Boltzmann equation in the hybrid HSE06 predicts that Ca3(BO3)P in P63/mmc has a fraction of the lattice thermal conductivity due to wave-like tunneling at room temperature with the HSE06 hybrid functional of 11.44 %, an anisotropy factor κ<sub>lat</sub>(max)/κ<sub>lat</sub>(min) at room temperature from the BTE with the HSE06 hybrid functional of 1.16, a κ<sub>L</sub> along the lowest-κ direction at room temperature (HSE06, BTE) of 2.89 W m-1 K-1, an average frequency-normalised phonon broadening at room temperature at the HSE06 level of 2.7 % and an average lattice thermal conductivity at room temperature from the Boltzmann transport equation (HSE06) of 3.05 W m-1 K-1.